{"formula": "ordered Sn0.75Ge0.25O", "sg": "P1", "xc": "HSE06", "remark": "doubtful: it includes the strain energy of another functional's geometry", "ΔE_mix vs. Pca21 GeO and Pca21 SnO [meV atom⁻¹]": -6.191}